Computed values

| crystal | space group | case | method | remark | one-third of the trace of the hole mobility tensor at 300 K [cm²/(V s)] | mean in-plane hole mobility at 300 K (plane of strain) [cm²/(V s)] | μ_p normal to the strained plane at 300 K [cm²/(V s)] |
|---|---|---|---|---|---|---|---|
| ordered Sn0.25Si0.75 | No. 160 | (0001) plane strained biaxially by +0.8% | PBEsol on HSE06 bands+SOC | doubtful: the k-mesh, or the interpolation on it, may be too coarse | 2578 | 3491 | 752.5 |